Task: estimate the r2SCAN result for CdZrWO6 [P42nm].
Answer: average QTAIM atomic volume of Cd 14.0 Å^3, average QTAIM atomic volume of Zr 10.2 Å^3, average QTAIM atomic volume of W 8.6 Å^3 and average QTAIM atomic volume of O 13.5 Å^3

Task: estimate the r2SCAN result for SrScCmO4 [No. 36].
Answer: average QTAIM atomic volume of Sr 16.4 Å^3, average QTAIM atomic volume of Sc 8.0 Å^3, mean Bader volume per curium atom 18.5 Å^3 and average QTAIM atomic volume of O 14.4 Å^3

Task: estimate the r2SCAN result for RaFeN3 [No. 63].
Answer: average QTAIM atomic volume of Ra 27.8 Å^3, average QTAIM atomic volume of Fe 10.1 Å^3 and average QTAIM atomic volume of N 14.1 Å^3

Q: What does r2SCAN give for La8FeGa2 [No. 12]?
A: The average QTAIM atomic volume of La is 29.5 Å^3, the average QTAIM atomic volume of Fe is 29.1 Å^3 and the average QTAIM atomic volume of Ga is 33.2 Å^3.

Task: estimate the r2SCAN+U result for Na2FeTcF8 [No. 65].
Answer: average QTAIM atomic volume of Na 8.0 Å^3, average QTAIM atomic volume of Fe 11.4 Å^3, average QTAIM atomic volume of Tc 10.6 Å^3 and average QTAIM atomic volume of F 15.7 Å^3

Q: What does r2SCAN+rVV10 give for AgGe2Te4 [No. 111]?
A: The average QTAIM atomic volume of Ag is 24.4 Å^3, the average QTAIM atomic volume of Ge is 22.4 Å^3 and the average QTAIM atomic volume of Te is 37.9 Å^3.

Task: estimate the r2SCAN result for V2PdGa [No. 123].
Answer: average QTAIM atomic volume of V 11.7 Å^3, average QTAIM atomic volume of Pd 18.8 Å^3 and average QTAIM atomic volume of Ga 14.8 Å^3

Task: estimate the r2SCAN+rVV10 result for MgBe2Te3 [No. 9].
Answer: average QTAIM atomic volume of Mg 7.3 Å^3, average QTAIM atomic volume of Be 3.1 Å^3 and average QTAIM atomic volume of Te 46.9 Å^3

Q: What does r2SCAN give for CuAg14Ge [Amm2]?
A: The average QTAIM atomic volume of Cu is 13.8 Å^3, the average QTAIM atomic volume of Ag is 17.1 Å^3 and the average QTAIM atomic volume of Ge is 17.6 Å^3.

Q: What does r2SCAN give for LiY3S4 [No. 221]?
A: The average QTAIM atomic volume of Li is 3.9 Å^3, the average QTAIM atomic volume of Y is 14.9 Å^3 and the average QTAIM atomic volume of S is 29.2 Å^3.

Task: estimate the r2SCAN+rVV10 result for RbLi2Sb [No. 59].
Answer: average QTAIM atomic volume of Rb 33.9 Å^3, average QTAIM atomic volume of Li 4.4 Å^3 and average QTAIM atomic volume of Sb 73.6 Å^3

Q: What does r2SCAN give for BaAgIn3 [No. 63]?
A: The average QTAIM atomic volume of Ba is 29.0 Å^3, the average QTAIM atomic volume of Ag is 26.7 Å^3 and the average QTAIM atomic volume of In is 28.5 Å^3.

Q: What does r2SCAN give for La3Al4 [Cmcm]?
A: The average QTAIM atomic volume of La is 26.9 Å^3 and the average QTAIM atomic volume of Al is 26.6 Å^3.

Task: estimate the r2SCAN+U result for Co7O2(AsO6)(AsO4) [No. 74].
Answer: average QTAIM atomic volume of Co 9.7 Å^3, average QTAIM atomic volume of As 6.8 Å^3 and average QTAIM atomic volume of O 11.9 Å^3

Q: What does r2SCAN+rVV10 give for C3H5N9 [No. 2]?
A: The average QTAIM atomic volume of C is 6.1 Å^3, the average QTAIM atomic volume of H is 3.8 Å^3 and the average QTAIM atomic volume of N is 13.5 Å^3.

Q: What does r2SCAN+U give for K2USi6O15 [No. 15]?
A: The average QTAIM atomic volume of K is 20.3 Å^3, the average QTAIM atomic volume of U is 17.3 Å^3, the average QTAIM atomic volume of Si is 2.8 Å^3 and the average QTAIM atomic volume of O is 17.7 Å^3.

Task: estimate the r2SCAN result for HfCu5Al7 [Imm2].
Answer: average QTAIM atomic volume of Hf 16.3 Å^3, average QTAIM atomic volume of Cu 17.5 Å^3 and average QTAIM atomic volume of Al 11.2 Å^3

Q: What does r2SCAN give for TiTaPdAu [No. 99]?
A: The average QTAIM atomic volume of Ti is 10.3 Å^3, the average QTAIM atomic volume of Ta is 17.6 Å^3, the average QTAIM atomic volume of Pd is 17.4 Å^3 and the average QTAIM atomic volume of Au is 20.7 Å^3.

Q: What does r2SCAN give for AgV2AsO8 [No. 164]?
A: The average QTAIM atomic volume of Ag is 18.4 Å^3, the average QTAIM atomic volume of V is 7.7 Å^3, the average QTAIM atomic volume of As is 5.5 Å^3 and the average QTAIM atomic volume of O is 15.1 Å^3.

Q: What does r2SCAN+U give for Ac5W2O12 [No. 1]?
A: The average QTAIM atomic volume of Ac is 22.5 Å^3, the average QTAIM atomic volume of W is 11.0 Å^3 and the average QTAIM atomic volume of O is 15.7 Å^3.

Task: estimate the r2SCAN result for U2RuGa8 [No. 123].
Answer: average QTAIM atomic volume of U 21.0 Å^3, average QTAIM atomic volume of Ru 19.4 Å^3 and average QTAIM atomic volume of Ga 17.9 Å^3

Q: What does r2SCAN give for BaNiPdAs2 [No. 119]?
A: The average QTAIM atomic volume of Ba is 26.5 Å^3, the average QTAIM atomic volume of Ni is 14.3 Å^3, the average QTAIM atomic volume of Pd is 19.0 Å^3 and the average QTAIM atomic volume of As is 23.7 Å^3.

Q: What does r2SCAN give for Sc2Zr4In3C3 [No. 15]?
A: The average QTAIM atomic volume of Sc is 11.1 Å^3, the average QTAIM atomic volume of Zr is 14.8 Å^3, the average QTAIM atomic volume of In is 30.7 Å^3 and the average QTAIM atomic volume of C is 15.9 Å^3.

Q: What does r2SCAN give for HgCd2O3 [Imm2]?
A: The average QTAIM atomic volume of Hg is 22.1 Å^3, the average QTAIM atomic volume of Cd is 17.6 Å^3 and the average QTAIM atomic volume of O is 14.5 Å^3.